Calculations on NbV2Mo2 [R-3m, no. 166] with r2SCAN meta-GGA yield a ρλ along the worst axis of 9.13 ×10⁻¹⁶ Ω m².
Calculations on Sr4Al2Ge2AsP [Pm] with DFT-LDA yield a strong-absorption onset (α = 10 μm⁻¹) of 0.945 eV, a R at 589 nm of 46.34 %, a n at 589 nm of 3.757, a n at 193 nm of 1.072 and an extinction coefficient at 193 nm of 1.827.
With r2SCAN+rVV10, we obtain for SrPtSb [P-6m2, no. 187] a d_NN(Pt–Sb) of 2.60 Å, a d_NN(Sr–Sb) of 3.43 Å and a d_NN(Sr–Pt) of 3.44 Å.
With r2SCAN meta-GGA, we obtain for Chevrel-phase YMo6S8 [R-3] a √⟨v_F²⟩ of 2.05 10⁵ m/s, a plasma energy along the a direction of 1.04 eV, a b-axis plasma frequency of 1.04 eV and a c-axis plasma energy ħω_p of 2.11 eV.
With r2SCAN+rVV10, we obtain for In(101) on Ta2C(01−12) (anti-CdI2 structure) an interfacial work of separation of 2.86 J m-2, a work of adhesion W_ad (at most 2γ_metal) of 1.03 J m-2, a Young contact angle θ_Y of 0 degrees and an interface spacing of 1.84 Å.
With r2SCAN meta-GGA, we obtain for Sr2Rh2Sn [Fdd2, no. 43] a Fermi-level DOS projected onto Sr 4d orbitals (per eV per Sr atom) of 0.33, a Fermi-level DOS projected onto Rh 4d orbitals (per eV per Rh atom) of 0.62, a Fermi-level DOS projected onto Sn 5s orbitals (per eV per Sn atom) of 0.037 and a Fermi-level DOS projected onto Sn 5p orbitals (per eV per Sn atom) of 0.82.
With r2SCAN meta-GGA, we obtain for ordered Mg0.75Hg0.25S [Cmmm, no. 65] an atomic volume of 18.6 Å³ per atom.
Calculations on substitutional N on the Se site (NSe) in pyrite-type MgSe2 (in the growth that favours it most) with r2SCAN with HSE06 band edges (remark: further charges may be stable) yield a midgap formation energy of 3.34 eV.
Calculations on AgCuGa2Te2Se2 [C2, no. 5] with r2SCAN+rVV10 shifted to the HSE06 gap yield a computed absorption onset relative to the band gap of 0.06 eV, an optical absorption edge at 10 μm⁻¹ (direct transitions only) of 2.24 eV, a coefficient of direct absorption for 589 nm light of 7.2 per μm and an ideal solar cell efficiency for a 0.5 μm thick absorber with direct absorption only of 30.9 %.
Calculations on WCrSi4 [P4/mmm] with r2SCAN meta-GGA yield a mean Bader effective charge Q_B of W of 0.08 e, a mean Bader effective charge Q_B of Cr of 0.41 e and a mean Bader effective charge Q_B of Si of -0.12 e.
Calculations on CrNbS5 [P21/m, no. 11] with r2SCAN+rVV10 yield a max. phonon frequency of 526 cm-1, a mean vibrational frequency of 252 cm-1, a Debye temperature from the first moment of the phonon density of states of 484 K, a widest phononic band gap of 122 cm-1, a ZPVE of 46.9 meV/atom and a specific heat at constant volume at 298 K of 0.499 kJ/(kg K).
Calculations on Ba2HfS4 [I4/mmm, no. 139] with r2SCAN+rVV10 shifted to the HSE06 gap yield a computed absorption onset relative to the band gap of 0.28 eV, an optical absorption edge at 10 μm⁻¹ (direct transitions only) of 2.91 eV, a coefficient of direct absorption for 589 nm light of 1.5 per μm and an ideal solar cell efficiency for a 0.5 μm thick absorber with direct absorption only of 17.1 %.
With r2SCAN meta-GGA, we obtain for Pb2O3 [R-3, no. 148] a dimensionless Fröhlich coupling strength for electrons of 2.05, a polaron binding energy for electrons of 111 meV, a polaronic electron mass of 1.9 m₀, a Frohlich coupling strength for holes of 2.33, an E_b (hole polaron) of 122 meV and a hole-polaron mass m_pol of 2.5 m₀.
Calculations on Cu6GaSb [Pmm2, no. 25] (+2.25% shear strain between [001] and [100]) with PBEsol+D3 yield a density of states within about 0.2 eV of the Fermi energy of 0.270 states/eV per atom.
Calculations on Ca2MnGeO6 [P21/c, no. 14] with r2SCAN+U yield an elastic constant C44 of 137 GPa, an elastic constant C55 of 124 GPa, an elastic constant C66 of 99.9 GPa, an elastic constant C15 of -3.8 GPa, an elastic constant C25 of -4.0 GPa and an elastic constant C35 of 7.9 GPa.
Calculations on Au2Pd2In [C2/m] (on the lattice of Au2Cu2In) with r2SCAN+SOC yield a computed band gap E_g of 0.00 eV.